Calculated properties

DFT (r2SCAN) predicts that monoclinic PdGe14Si17 in Pm has an average partial charge on palladium by Bader partitioning of -0.79 e, an average partial charge on germanium by Bader partitioning of -0.18 e and an average partial charge on silicon by Bader partitioning of 0.20 e.

r2SCAN+rVV10 gives RbSnSbSe3 in P21/m a calculated energy band gap of 0.88 eV.

DFT (r2SCAN) predicts that CaYPt2Ga2 in P-3m1 has a formation enthalpy of -1.05 eV/atom.

r2SCAN+U+rVV10 shifted to the HSE06 gap gives TlSn2VCl8 in P-1 a calculated offset of the absorption onset above the band gap of 0.66 eV, a direct optical absorption onset E_onset at 10 μm⁻¹ of 4.75 eV, a 589 nm absorption coefficient due to k-conserving transitions of 0.00 per μm and a theoretical maximum power conversion efficiency of a 0.5 μm thick solar cell from direct absorption of 6.4 %.

BLYP gives the Pb_In defect (site 1 of 2) in tetragonal Sc4NiIn3 in P4/mmm (sublattice concentration 1/12) (remark: doubtful) a net spin magnetisation per cell of 0.005 μ_B.

r2SCAN+U+rVV10 gives Ga2VI8 in C2/m a zz component of the Ga electric-field-gradient tensor in its principal axis system of -2.86 ×10²¹ V/m², a quadrupole asymmetry parameter for gallium of 0.80, a modulus of the gallium nuclear quadrupole coupling e²Qq/h of 11.8 MHz, a highest pure quadrupole resonance frequency of gallium of 6.50 MHz, a zz component of the V electric-field-gradient tensor in its principal axis system of 0.82 ×10²¹ V/m² and a quadrupole asymmetry parameter for vanadium of 0.03.

DFT (r2SCAN) predicts that orthorhombic La2Mg4NiIr in Amm2 has an average partial charge on lanthanum by Bader partitioning of 1.11 e, an average partial charge on magnesium by Bader partitioning of 1.01 e, an average partial charge on nickel by Bader partitioning of -2.80 e and an average partial charge on iridium by Bader partitioning of -3.48 e.

PET-OMAD-S (machine-learned potential) gives monoclinic Sc6Sb2PS3 in C2/m (remark: without LO-TO splitting) a highest Γ-point phonon frequency of 322 cm-1.